{"formula": "Rb2K2OCl2", "sg": "I4/mmm", "xc": "r2SCAN+rVV10", "nearest neighbours (K–O) [Å]": 2.53, "nearest neighbours (Rb–O) [Å]": 2.65, "nearest neighbours (Rb–Cl) [Å]": 3.34}
{"formula": "Zn3HgSeTe3", "sg": "P3m1", "xc": "HSE", "electron effective mass [m_e]": 0.10}
{"formula": "Ir4Co5Mg3K3O24", "sg": "P312", "xc": "HSE", "calculated band gap [eV]": 1.25}
{"formula": "ZnNa2Ge2S6", "sg": "Cc", "case": "conduction electrons", "xc": "HSE06+SOC", "Seebeck coefficient at 600 K (doping 1e+18 per cm³) [μV/K]": -602, "Seebeck coefficient at 600 K (doping 1e+19 per cm³) [μV/K]": -404, "Seebeck coefficient at 600 K (doping 1e+20 per cm³) [μV/K]": -211, "Seebeck coefficient at 600 K (doping 1e+21 per cm³) [μV/K]": -43}